First-principles data

Li₂CuAs (lithium copper arsenide) in F4̄3m; r2SCAN+rVV10; magnetic moment 0.00 μB per formula unit
samarium stannate (Sm₂Sn₂O₇) in P2₁/c; r2SCAN (remark: 4f moments left out); magnetic moment 0.00 μB per formula unit
Mn₇SnO₁₂ (manganese tin oxide) in Pa3̄; r2SCAN+U; magnetic moment 29.0 μB per formula unit
intermetallic Ni₂AgCu in Fm3̄m; WC; magnetic moment 0.30 μB per formula unit
sodium metatantalate (NaTaO₃) in R3̄; r2SCAN; magnetic moment 0.00 μB per formula unit
intermetallic TaMoRe₂ in Fm3̄m; r2SCAN; magnetic moment 0.00 μB per formula unit
KCrIr3P4 in P2; r2SCAN; magnetic moment 0.00 μB per formula unit
B2 RuGa; AM05; magnetic moment 0.00 μB per formula unit
intermetallic FePt₂Ni in P4/mmm; PBEsol+SOC; magnetic moment 3.82 μB per formula unit
Y₃GaO (yttrium gallium oxide) in Cmcm; r2SCAN; magnetic moment 0.00 μB per formula unit
intermetallic CoNiCu in I4mm; LAK (remark: another spin order may be lower); magnetic moment 2.57 μB per formula unit
intermetallic Fe₇Ni in Fm3̄m; HSE06 (remark: not the ground state); magnetic moment 22.26 μB per formula unit
ZnGaSnSb₃ (zinc gallium tin antimonide) in C222₁; r2SCAN+rVV10; magnetic moment 0.00 μB per formula unit
TlTaS₃ (thallium tantalum sulfide) in Pnma; r2SCAN+rVV10; magnetic moment 0.00 μB per formula unit
CoIn₂TiN₄ (cobalt indium titanium nitride) in P6̄m2; LDA (remark: another spin order may be lower); magnetic moment 2.24 μB per formula unit
HfIrGe (hafnium iridium germanide) in Pnma; r2SCAN; magnetic moment 0.00 μB per formula unit
dicalcium ferrite (Ca₂Fe₂O₅) in P4mm; r2SCAN+U; magnetic moment 0.00 μB per formula unit
CaAg2SnO4 in C2/c; r2SCAN+rVV10; magnetic moment 0.00 μB per formula unit
Tm2YSiO5N in Cc; r2SCAN (remark: 4f moments left out); magnetic moment 0.00 μB per formula unit
AlSi₃As in Cc; HSE06; magnetic moment 0.00 μB per formula unit
intermetallic Zr₂VGa₃ in R3̄m; AM05; magnetic moment 0.21 μB per formula unit
UPdSi (uranium palladium silicide) in Pnma; r2SCAN; magnetic moment 0.00 μB per formula unit
Sc4ZrTi6Mn5P8 in Cmm2; PBEsol (remark: another spin order may be lower); magnetic moment 6.56 μB per formula unit
LaMnSi2 in Cmcm; PBEsol+SOC (remark: other calculations of this phase find no net moment); magnetic moment 1.83 μB per formula unit
La₅Fe₃O₁₂ (lanthanum iron oxide) in P1; PBE; magnetic moment 5.0 μB per formula unit
NaCoPuCl6 in P-31c; r2SCAN+U; magnetic moment 0.00 μB per formula unit
intermetallic Ru₂Co₅ in R3̄m; AM05 (remark: another spin order may be lower); magnetic moment 7.67 μB per formula unit
rhombohedral lanthanum iron oxide in R3̄c; WC; magnetic moment 0.00 μB per formula unit
Y12Ni7 in Im-3; r2SCAN; magnetic moment 4.08 μB per formula unit
CuMn₂As₂O₈ in P1̄; rev-vdW-DF2+U (remark: other calculations of this phase find no net moment); magnetic moment 11.00 μB per formula unit
Ni4AuGa in C2/m; r2SCAN; magnetic moment 1.51 μB per formula unit
intermetallic CaLaAg in P6̄2m; r2SCAN; magnetic moment 0.80 μB per formula unit